First-principles data

The (0001) surface of Co2AlSn2 (P-3m1) was studied in the study of adsorption in HSE06 (starting from r2SCAN's structures), where its adsorption energy of H by HSE06 equals -0.092 eV, its adsorption energy of CO by HSE06 equals -0.97 eV and its adsorption energy of H less that of CO by HSE06 equals 0.88 eV.
FeAl2Si (P42/mnm) was studied in DFT-r2SCAN, where its shear modulus equals 67 GPa and its Young's modulus equals 170 GPa.
Within DFT-r2SCAN, La2IrSn4 (Amm2) is found to have a unscreened plasma energy of free electrons of 3.33 eV, a least unscreened plasma energy over polarisations of 2.11 eV, a lowest plasmon of 12.90 eV, a sunlight absorbed by an opaque piece of 49 %, a daylight through a 10 nm film of 28 % and a width of hyperbolic range of 0.00 eV.
Within DFT-r2SCAN, a (310) slab of Ta3SiN4 (Pm-3m, No. 221) (Ta2N2-terminated, with TaSiN2 beneath) is found to have a work function of 3.83 eV.